t-hafnium oxide
functional: r²SCAN
unit cell volume (Z = 2): 66.56 Å³

NaLaTa2O6 [Fm-3m]
functional: SCAN
unit cell volume (40 atoms): 509.1 Å³
volume per atom: 12.73 Å³

AuHfInZr [P4mm, No. 99]
functional: r²SCAN
unit cell volume: 81.76 Å³
number of formula units Z: 1

TiWZr [Imma, No. 74]
functional: GGA-PBE
unit cell volume (Z = 4): 224.6 Å³
volume per atom: 18.72 Å³

Pb3C2Ge [Cm]
functional: r2SCAN+SOC
unit cell volume (12 atoms): 269.2 Å³
volume per atom: 22.43 Å³

Cu2Hf [P6/mmm, No. 191]
functional: GGA-PBEsol
unit cell volume: 43.90 Å³
number of formula units Z: 1
volume per atom: 14.63 Å³

B2NP [I-42d, No. 122]
functional: r²SCAN
unit cell volume (Z = 4): 137.6 Å³

Au3Co3CuSc2 [Cm, No. 8]
functional: MACE-MPA-0 (machine-learned potential)
unit cell volume: 277.2 Å³
number of formula units Z: 2
volume per atom: 15.40 Å³